DFT results

1. NH4K5Zn4Sn5S17 (space group I-4m2): hybrid DFT (HSE06) optical dielectric constant 3.85, refractive index 1.96, refractive index anisotropy (Δn) 0.093, R (below Eg) 0.106, αel 104 Å³ per formula unit
2. VRu₂O₆ (space group P2₁/c, No. 14), spin polarisation off: r²SCAN+U theoretical bandgap 0.0 eV
3. CuPtTa₂ (space group Pmm2, No. 25): DFT (r2SCAN) electric field gradient (EFG) Vzz at copper nuclei -0.86 ×10²¹ V/m², η of the EFG at Cu 0.47, magnitude of CQ(Cu) 4.55 MHz, highest NQR transition frequency for Cu 2.36 MHz
4. WO₈P₂ (space group C2/m, No. 12), C_O defect, Wyckoff 8j, x = 0.11, y = 0.26, z = 0.11: r²SCAN+rVV10 with HSE06 band edges (remark: further charges may be stable) zero-phonon line for hole capture in charge state +1 2.22 eV, Franck–Condon relaxation energy on hole trapping by the +1 charge state 1.80 eV, mean phonon energy ħω for hole capture at q = +1 61 meV, classical barrier ΔEb for non-radiative hole capture in the +1 charge state 0.02 eV
5. LaRbPo₂ (space group R3̄m, No. 166): r²SCAN+rVV10 energy above the convex hull 0.0 meV/atom, cohesive energy of the solid 3.97 eV atom⁻¹, crystal density 6.22 g/cm³, E_form (SOC) -1.390 eV atom⁻¹
6. Na₃Li(SO₄)₂·6H₂O (space group R3c, No. 161): revPBE+D3 theoretical minimum direct band gap 5.51 eV
7. Bi₅O₇F (space group C2/m, No. 12): r²SCAN+rVV10 effective hole mass parallel to b 1.1 m0
8. Ni2InGa5 (space group Immm): DFT (r2SCAN) bare plasma frequency ωpl 5.74 eV, root-mean-square Fermi velocity 7.84 ×10⁵ m/s, ρ0λ product 12.4 ×10⁻¹⁶ Ω m², lowest Drude plasma frequency 4.31 eV, ωp,max 6.57 eV, figure of merit ρλ along the optimal transport axis 9.66 ×10⁻¹⁶ Ω m²
9. Sn₂ScRbF₈ (space group P1̄, No. 2): DFT (r2SCAN) energy above the convex hull 47 meV/atom, cohesive energy of the solid 4.64 eV atom⁻¹, crystal density 4.11 g/cm³, E_form (SOC) -3.109 eV atom⁻¹
10. SnAgLaTe₃ (space group P2₁/m, No. 11): HSE06+SOC σ/τ in the direction of maximum conductivity at zero doping and T = 600 K 0.00020 ×10¹⁸ per Ω m s, σ/τ in the direction of maximum conductivity at zero doping and T = 900 K 0.013 ×10¹⁸ per Ω m s, undoped σ/τ along the second-best conducting axis at 600 K 0.00010 ×10¹⁸ per Ω m s, undoped σ/τ along the second-best conducting axis at 900 K 0.0063 ×10¹⁸ per Ω m s, lowest principal conductivity over scattering time at 600 K without doping 4.7e-05 ×10¹⁸ per Ω m s, lowest principal conductivity over scattering time at 900 K without doping 0.0031 ×10¹⁸ per Ω m s
11. AgAcCaTe₃ (space group P2₁/m, No. 11), v_Te defect, 2e site at (0.75, 0.25, 0.99), most favorable growth conditions for the defect: r²SCAN+rVV10 with HSE06 band edges (remark: further charges may be stable) formation energy (EF = Eg/2) 2.30 eV
12. Al₉Ru₂Sr (space group P6/mmm, No. 191): DFT (r2SCAN) mean Bader basin volume V_Bader of Sr 21.4 Å3, mean Bader basin volume V_Bader of Ru 40.0 Å3, mean Bader basin volume V_Bader of Al 13.9 Å3